Computed values

r²SCAN+rVV10 shifted to the HSE06 gap predicts that Ba3SnAs4 (#62) has a calculated E_onset − E_g of 0.15 eV, a direct absorption edge (α = 10 μm⁻¹) of 1.31 eV, a direct-transition absorption coefficient α(589 nm) of 26 per μm and a theoretical maximum power conversion efficiency of a 0.5 μm thick solar cell from direct absorption of 28.0 %.
r²SCAN shifted to the HSE06 gap + SOC gives MgZrPt2Sb2 (I-42d) a calculated E_onset − E_g of 0.14 eV, a direct absorption edge (α = 10 μm⁻¹) of 1.40 eV, a direct-transition absorption coefficient α(589 nm) of 28 per μm and a theoretical maximum power conversion efficiency of a 0.5 μm thick solar cell from direct absorption of 11.3 %.
r²SCAN+rVV10 shifted to the HSE06 gap gives Sr3AlP3 (Cmce) a calculated E_onset − E_g of 0.23 eV, a direct absorption edge (α = 10 μm⁻¹) of 2.51 eV, a direct-transition absorption coefficient α(589 nm) of 1.7 per μm and a theoretical maximum power conversion efficiency of a 0.5 μm thick solar cell from direct absorption of 19.6 %.
r²SCAN shifted to the HSE06 gap predicts that LaTiSe3 (#62) has a calculated E_onset − E_g of 0.03 eV, a direct absorption edge (α = 10 μm⁻¹) of 1.94 eV, a direct-transition absorption coefficient α(589 nm) of 16 per μm and a theoretical maximum power conversion efficiency of a 0.5 μm thick solar cell from direct absorption of 31.4 %.
r²SCAN+rVV10 shifted to the HSE06 gap predicts that Li2GeAt4 (#12) has a calculated E_onset − E_g of 0.17 eV, a direct absorption edge (α = 10 μm⁻¹) of 2.68 eV, a direct-transition absorption coefficient α(589 nm) of 0.00 per μm and a theoretical maximum power conversion efficiency of a 0.5 μm thick solar cell from direct absorption of 17.3 %.
r²SCAN shifted to the HSE06 gap + SOC predicts that SrZnBiH (#156) has a calculated E_onset − E_g of 0.00 eV, a direct absorption edge (α = 10 μm⁻¹) of 1.65 eV, a direct-transition absorption coefficient α(589 nm) of 13 per μm and a theoretical maximum power conversion efficiency of a 0.5 μm thick solar cell from direct absorption of 16.6 %.
r²SCAN shifted to the HSE06 gap predicts that Sr2Cu2HfSe5 (C2/m) has a calculated E_onset − E_g of 0.25 eV, a direct absorption edge (α = 10 μm⁻¹) of 2.53 eV, a direct-transition absorption coefficient α(589 nm) of 2.7 per μm and a theoretical maximum power conversion efficiency of a 0.5 μm thick solar cell from direct absorption of 20.4 %.
r²SCAN+U shifted to the HSE06 gap predicts that Gd2MnSbO7 (#74) has a calculated E_onset − E_g of 0.73 eV, a direct absorption edge (α = 10 μm⁻¹) of 3.85 eV, a direct-transition absorption coefficient α(589 nm) of 0.036 per μm and a theoretical maximum power conversion efficiency of a 0.5 μm thick solar cell from direct absorption of 9.0 %.